Simulation summary

- cassiterite (stannic oxide): r²SCANh unit-cell volume (6 atoms) 71.70 Å³
- ScTeI7 in P63/mmc: r²SCAN+rVV10 unit cell volume (18 atoms) 790.7 Å³
- Cr4S5 in Cmcm: DFT-r2SCAN conventional cell volume (36 atoms) 602.6 Å³
- LiHo3S4 in Pm-3m, #221: DFT-r2SCAN unit cell volume 161.1 Å³, number of formula units Z 1
- KCdSbBr6 in P312, #149: DFT (LDA) cell volume V 294.2 Å³, number of formula units Z 1, volume per atom 32.69 Å³
- In2AlAs2Bi in Imm2: DFT (LDA) unit cell volume (Z = 2) 346.4 Å³
- HfZr2TiO8 in C222, #21: DFT-r2SCAN cell volume V 324.4 Å³, number of formula units Z 2
- Sc4Os3Ga5 in Amm2, #38: DFT-r2SCAN cell volume V 396.5 Å³, number of formula units Z 2
- YAgNi in Imma, #74: SG4 conventional cell volume (Z = 4) 212.2 Å³
- CaLa2Bi2 in P4/mbm, #127: r²SCAN+rVV10 unit cell volume (Z = 2) 337.7 Å³, volume per atom 33.77 Å³
- Ti3Sn2O10 in Pbcn: DFT-r2SCAN unit cell volume (60 atoms) 678.0 Å³, volume per atom 11.30 Å³
- A15 V3As in Pm-3n, #223: PET-OMat-S (machine-learned potential) volume of the unit cell (Z = 2) 105.9 Å³, volume per atom 13.23 Å³
- Nb2Ru in P4/mmm, #123: DFT-PBEsol unit-cell volume (6 atoms) 96.78 Å³
- Li2PbMgO4 in I-4m2, #119: DFT-r2SCAN cell volume V 166.6 Å³, number of formula units Z 2, volume per atom 10.41 Å³
- MgReC2 in P63/mmc, #194: DFT-r2SCAN unit cell volume 83.44 Å³, number of atoms in the cell 8, volume per atom 10.43 Å³
- manganese bismuth telluride (Bi2MnTe4) in R-3m, #166: r²SCAN+rVV10 cell volume (hexagonal axes, 21 atoms) 671.4 Å³
- L12-ordered Pt3Cu: PET-OMat-S (machine-learned potential) unit cell volume 58.92 Å³, number of formula units Z 1
- SiSn in P63mc, #186: GFN1-xTB (tight binding) volume of the conventional unit cell 330.4 Å³, number of formula units Z 6
- zinc(II) oxide (ZnO) in R3m, #160: DFT-PBEsol volume of the unit cell (hexagonal axes, Z = 9) 211.9 Å³
- Ni5SnO4(BO3)2 in Pnma: r²SCAN+U unit cell volume 699.8 Å³, number of formula units Z 4, volume per atom 9.720 Å³
- RbTl2CuCl5 in I422, #97: r²SCAN+U+rVV10 unit-cell volume 991.1 Å³, number of formula units Z 4
- FeB-type titanium monosilicide: MS2 unit-cell volume (Z = 4) 117.4 Å³
- TiTa5C6 in C2/m, #12: DFT-r2SCAN unit cell volume (Z = 2) 263.0 Å³
- Sc4CoAu2Ga in R-3m, #166: DFT-HSE06 conventional cell volume (hexagonal axes) 439.5 Å³, number of atoms in the cell 24, volume per atom 18.31 Å³
- calcium boride (CaB6) in Pm-3m, #221: vdW-DF-cx unit cell volume 70.98 Å³, number of atoms in the cell 7
- InAl2SbAs2 in Cm, #8: PET-OMat-S (machine-learned potential) cell volume 329.8 Å³, number of atoms in the cell 12
- K2CuOsO6 in I4/mmm, #139: r²SCAN+U unit cell volume (20 atoms) 253.2 Å³
- tantalum(V) oxide (Ta2O5) in Cmmm, #65: DFT-PBEsol volume of the unit cell (Z = 2) 193.7 Å³
- Li2PtBi in F-43m, #216: r²SCAN+rVV10 unit-cell volume (Z = 4) 271.4 Å³
- MgCr5Se8 in F-43m, #216: DFT-PBEsol unit cell volume 1166 Å³, number of formula units Z 4, volume per atom 20.82 Å³
- TiVO4 in R-3m, #166: CHGNet 0.3.0 (machine-learned potential) conventional cell volume (hexagonal axes, 18 atoms) 168.1 Å³
- AuNiTe2 in R-3m, #166: AM05 unit cell volume (hexagonal axes) 244.7 Å³, number of formula units Z 3